Crystal	Space group	System	Theory	Enthalpy of solution of O substituting for C [eV]	ΔH$_{sol}$(O on C site) at saturation [eV]	Volume change per O atom substituting for C [Å^3]
HfNb2C2	Immm	dilute O solute	r2SCAN	-4.08	1.73	-1.9